Calculated properties

SiSe (silicon monoselenide) [C2/m]; r²SCAN+rVV10; conventional cell volume (8 atoms): 209.7 Å³; volume per atom: 26.21 Å³
PbCdBe₂Se₄ [I4̄]; HSE06 hybrid DFT; unit-cell volume (Z = 2): 381.2 Å³
Ni₅Co₄ [I4/mmm]; r2SCAN meta-GGA; conventional cell volume (Z = 2): 190.6 Å³; volume per atom: 10.59 Å³
MoY₂O₂ [I4/mmm]; SevenNet-0 (machine-learned potential); cell volume V: 199.6 Å³; number of formula units Z: 2
Mg₅STe₄ [I4̄m2]; r²SCAN+D3(BJ); unit cell volume: 612.9 Å³; number of formula units Z: 2; volume per atom: 30.65 Å³
BiMgBaH [P4/nmm]; MACE-MPA-0 (machine-learned potential); unit cell volume: 213.9 Å³; number of atoms in the cell: 8
BaAg2MnV2O8 [P-3]; r²SCAN+rVV10; unit cell volume: 190.0 Å³; number of atoms in the cell: 14; volume per atom: 13.57 Å³
TlInCd2F4Cl2 [I4mm]; DFT-LDA; volume of the conventional unit cell: 389.1 Å³; number of formula units Z: 2
SrCaMn4Ge4 [Cmmm]; r²SCAN+rVV10; cell volume V (20 atoms): 397.5 Å³
Pt₅Cr [Cmmm]; r2SCAN meta-GGA; cell volume: 179.8 Å³; number of atoms in the cell: 12
Na4Zn4AsP3 [P-43m]; DFT (PBE); cell volume V: 237.3 Å³; number of formula units Z: 1
Sc₆CsTe₆Se₃ [P3̄1m]; r²SCAN+rVV10; cell volume V: 523.0 Å³; number of formula units Z: 1; volume per atom: 32.69 Å³
Hg4ZnS3Se2 [R3m]; PET-OMAD-S (machine-learned potential); volume of the unit cell (hexagonal axes, 30 atoms): 760.7 Å³; volume per atom: 25.36 Å³
WAs [I4₁md]; MS2; unit cell volume (8 atoms): 126.9 Å³
Ca₁₂SiC₂₃ [Pm]; r²SCANh; unit cell volume (Z = 1): 598.7 Å³
CoMo [P4/mmm]; MACE-MPA-0 (machine-learned potential); conventional cell volume (6 atoms): 80.15 Å³
Pd₅Cl₁₄ [P1̄]; r²SCAN+rVV10; unit cell volume: 442.3 Å³; number of formula units Z: 1
PtMn₃N [P4̄m2]; HSE06 hybrid DFT; cell volume: 66.73 Å³; number of formula units Z: 1; volume per atom: 13.35 Å³
MoNbSe₂Te₂ [Pm]; PBE+D3(BJ); unit cell volume: 274.4 Å³; number of formula units Z: 2
huntite (CaMg₃C₄O₁₂); r2SCAN meta-GGA; unit cell volume (hexagonal axes): 608.4 Å³; number of atoms in the cell: 60
InAlPSb [P2221]; HSE06 hybrid DFT; cell volume: 217.4 Å³; number of formula units Z: 2
AuCu3-type Pd₃Sc; DFT (PBEsol); volume of the unit cell: 61.35 Å³; number of atoms in the cell: 4
GaPtCuO₄ [Imma]; r²SCAN+U; volume of the conventional unit cell (28 atoms): 311.1 Å³
ZrNF (zirconium nitride fluoride) [P2₁/c]; HSE06 hybrid DFT; unit cell volume (Z = 4): 151.3 Å³; volume per atom: 12.61 Å³